Calculated properties

SnSi2 (space group P-3m1, trigonal) by PET-OMAD-S (machine-learned potential) -> modulus of rigidity (Hill average) 32.77 GPa, Young's modulus (Voigt–Reuss–Hill average) 84.18 GPa, C11 112.8 GPa, C12 43.18 GPa, C13 37.13 GPa, C33 125.0 GPa
HgZnSe2 (space group P3m1) by DFT-LDA -> modulus of rigidity (Hill average) 20.06 GPa, Young's modulus (Voigt–Reuss–Hill average) 54.29 GPa, C11 84.27 GPa, C12 48.56 GPa, C13 44.31 GPa, C33 116.8 GPa
antifluorite Na2Se by DFT-LDA -> modulus of rigidity (Hill average) 16.65 GPa, Young's modulus (Voigt–Reuss–Hill average) 41.88 GPa, C11 50.67 GPa, C12 17.90 GPa, C44 16.83 GPa
ordered Mg0.5Cd0.5Te (space group R3m, rhombohedral) by GGA-PBEsol -> modulus of rigidity (Hill average) 12.80 GPa, Young's modulus (Voigt–Reuss–Hill average) 34.62 GPa, C11 60.24 GPa, C12 30.83 GPa, C13 26.78 GPa